Simulation summary

* wurtzite HgSe (P63mc), start: HSE06: G0W0 from HSE06 with spin-orbit coupling energy margin of the topological classification (G0W0) 0.04 eV, E_inv (G0W0, negative for inverted bands) -0.27 eV
* Co3Ge4Si3 (Im-3m), start: r²SCAN: G0W0's levels and their symmetry (from r²SCAN, with HSE06's spin-orbit coupling) energy margin of the topological classification (G0W0) 0.45 eV, E_inv (G0W0, negative for inverted bands) 0.45 eV